compound, space group, system, experiment, functional, remark, result
CuAl2-type AgIn₂, -, Ag 3d5/2 level, -, HSE06, -, binding energy relative to the Fermi level 366.87 eV
ZnSe(110)/BaMg₂Bi₂(101̄1), -, -, -, r2SCAN+rVV10, -, work per unit area to separate the interface into two free surfaces 0.468 J m-2; minimum interfacial distance 2.60 Å; interface dipole 1.01 eV
Y₃Al₅O₁₂(110)/Bi₂O₂Te(103), -, -, -, r2SCAN+rVV10, -, minimum interfacial distance 1.75 Å
Ca₅Bi₃, "P6₃/mcm, no. 193", -, -, r2SCAN+rVV10, -, number of electrons outside the atoms per formula unit 0.12
BaTiN₂, "P4/nmm, no. 129", -, -, the RPA on formation and cohesion (on r2SCAN's orbitals), -, cohesive energy E_coh from ACFDT-RPA 5.36 eV atom⁻¹
LaCdSbO, "P4/nmm, no. 129", -, -, r²SCAN, -, per-axis rms displacement of La atoms from equilibrium at 298 K 0.089 Å; per-axis rms displacement of Cd atoms from equilibrium at 298 K 0.120 Å; per-axis rms displacement of Sb atoms from equilibrium at 298 K 0.106 Å; per-axis rms displacement of O atoms from equilibrium at 298 K 0.095 Å
Sc₅Cu, "C2/m, no. 12", -, -, r²SCAN, -, elastic modulus c46 -4.9 GPa
L21 Co₂MnTi, -, -, -, r²SCAN, doubtful, theoretical band gap 0.0 eV
CsBaGaCl₆, "P312, no. 149", -, -, HSE06+BSE, -, binding energy Eb of the lowest-energy direct exciton 1.884 eV; energy of the first bright exciton 3.604 eV; 589 nm refractive index with excitonic contributions included 1.760
thortveitite-type Zn₂V₂O₇, -, -, -, r²SCAN, -, occupation n_3d per Zn atom 9.9; centre of gravity of the occupied Zn 3d states with respect to the top of the valence band -4.35 eV; occupation n_3d per V atom 2.9; centre of gravity of the occupied V 3d states with respect to the top of the valence band -3.59 eV; occupation n_2p per O atom 4.9; centre of gravity of the occupied O 2p states with respect to the top of the valence band -2.68 eV
C₁₄H₁₄O₂, "P1̄, no. 2", -, -, r2SCAN+rVV10, -, volume per atom 8 Å3/atom
RuNiCu, Imm2, at 10 GPa, -, LDA, -, volume per atom 11 Å3/atom
Mg₂Cd₂InAsSe₄, "R3m, no. 160", (112̄3)-oriented surface, -, r²SCAN, -, E_surf 0.6 J m-2
CeGdO₂Br₂, "P4mm, no. 99", -, -, r2SCAN+rVV10, -, saturation magnetization 0.57 T
CdHOF, "Pmn2₁, no. 31", -, -, HSE06+BSE, -, binding energy Eb of the lowest-energy direct exciton 0.640 eV; energy of the first bright exciton 3.144 eV; 589 nm refractive index with excitonic contributions included 1.769
ordered Zr₀.₅Ti₀.₅Al₂, "F4̄3m, no. 216", -, -, r²SCAN, -, EFG tensor eigenvalue Vzz for Zr 0.00 ×10²¹ V/m²; EFG tensor eigenvalue Vzz for Ti 0.00 ×10²¹ V/m²; EFG tensor eigenvalue Vzz for Al 0.41 ×10²¹ V/m²; electric field gradient asymmetry η at the aluminum nucleus 0.00; magnitude of CQ(Al) 1.47 MHz; highest Al NQR frequency 0.440 MHz
Hf4RhGa, I422, -, -, r²SCAN, -, average Bader charge of Hf 0.83 e; average Bader charge of Rh -1.91 e; average Bader charge of Ga -1.42 e
Y₂BiO₂, "I4/mmm, no. 139", "(101)-oriented surface, terminated by a half-occupied layer of Bi, with O beneath", -, r²SCAN, -, E_surf 0.8 J m-2
Tl4PbSe3, I4/mcm, -, "Tl4PbSe3 (tetragonal, P4/ncc): density 9.067 g/cm³ (calculated from lattice parameters, X-ray)", r2SCAN+rVV10, -, elastic shear modulus 18.4 GPa; modulus of elasticity 47.7 GPa; Poisson's ratio 0.30; ρ 9.27 g/cm3; bulk modulus B 38.9 GPa; A^U 0.06
YbNiSi2, Cmcm, -, -, r²SCAN, -, theoretical SOC-corrected band gap 0.00 eV
In₀.₁₈₇₅Al₀.₁₈₇₅Ga₀.₆₂₅As/CdS on In₀.₁₈₇₅Al₀.₁₈₇₅Ga₀.₆₂₅As(110), -, -, -, HSE06 + SOC, -, valence band offset (In₀.₁₈₇₅Al₀.₁₈₇₅Ga₀.₆₂₅As relative to CdS) 1.24 eV; theoretical bandgap of In₀.₁₈₇₅Al₀.₁₈₇₅Ga₀.₆₂₅As 1.27 eV; theoretical bandgap of CdS 2.07 eV
Cu₂MgSiTe₃S, "Cm, no. 8", "(110)-oriented surface, terminated by a half-occupied layer of Mg, with Te beneath", -, r2SCAN+rVV10, -, surface energy averaged over both terminations 0.52 J m-2; average tensile surface stress (τ11 + τ22)/2 0.4 N/m
ScGaSe2O6F2, Pm, on the lattice of LuScSe2O6F2, -, PBEsol, -, lowest Γ-point phonon frequency excluding acoustic modes (imaginary reported as negative) -50.63 cm-1; average electronic part of the relative permittivity 3.604; mean long-wavelength refractive index 1.898
2H-TaS₂, "P6₃/mmc, no. 194", -, -, r2SCAN+rVV10, -, sliding barrier ΔE_slide 1.81 meV/Å^2; barrier height for layer gliding (at the higher-barrier gap where there are two) 1.81 meV/Å^2